Computed values

Crystal	Symmetry	Method	Result
EuIr$_{2}$B$_{2}$	No. 70	r2SCAN	states at the Fermi level per eV per atom of its element (Eu 5d) 0.15; states at the Fermi level per eV per atom of its element (Eu 4f) 1.09; states at the Fermi level per eV per atom of its element (Ir 5d) 0.14; states at the Fermi level per eV per atom of its element (B 2p) 0.093
Y$_{2}$RhAuAl$_{4}$	No. 38	r2SCAN	states at the Fermi level per eV per atom of its element (Y 4d) 0.62; states at the Fermi level per eV per atom of its element (Rh 4d) 0.29; states at the Fermi level per eV per atom of its element (Au 5d) 0.059; states at the Fermi level per eV per atom of its element (Al 3p) 0.28
CaLaIrGa	No. 38	r2SCAN	states at the Fermi level per eV per atom of its element (Ca 3d) 0.40; states at the Fermi level per eV per atom of its element (La 5d) 0.70; states at the Fermi level per eV per atom of its element (La 4f) 0.072; states at the Fermi level per eV per atom of its element (Ir 5d) 0.31; states at the Fermi level per eV per atom of its element (Ga 4s) 0.029; states at the Fermi level per eV per atom of its element (Ga 4p) 0.59
Li$_{3}$Ag$_{2}$NpS$_{6}$	No. 12	r2SCAN	states at the Fermi level per eV per atom of its element (Ag 4d) 0.27; states at the Fermi level per eV per atom of its element (Np 6d) 0.025; states at the Fermi level per eV per atom of its element (Np 5f) 0.34; states at the Fermi level per eV per atom of its element (S 3p) 0.32
Sc5Ru4Sn	P4/mmm	r2SCAN	states at the Fermi level per eV per atom of its element (Sc 3d) 0.38; states at the Fermi level per eV per atom of its element (Ru 4d) 0.31; states at the Fermi level per eV per atom of its element (Sn 5s) 0.028; states at the Fermi level per eV per atom of its element (Sn 5p) 0.26
Zr$_{2}$VPd	No. 123	r2SCAN	states at the Fermi level per eV per atom of its element (Zr 4d) 0.85; states at the Fermi level per eV per atom of its element (V 3d) 0.74; states at the Fermi level per eV per atom of its element (Pd 4d) 0.22
Fe$_{2}$Co$_{2}$Al	No. 166	r2SCAN	states at the Fermi level per eV per atom of its element (Fe 3d) 0.35; states at the Fermi level per eV per atom of its element (Co 3d) 0.41; states at the Fermi level per eV per atom of its element (Al 3p) 0.23
BaAu$_{6}$Si$_{2}$	No. 123	r2SCAN	states at the Fermi level per eV per atom of its element (Ba 5d) 0.25; states at the Fermi level per eV per atom of its element (Au 5d) 0.071; states at the Fermi level per eV per atom of its element (Si 3p) 0.29